At the r2SCAN+rVV10 level, AlPO4 [P-43n] shows a volume of the unit cell of 682.6 Å³ and a number of formula units Z of 6. At the DFT (PBEsol) level, InGa$_{4}$AsP$_{4}$ [I-4, no. 82] shows a volume of the unit cell of 431.0 Å³ and a number of formula units Z of 2.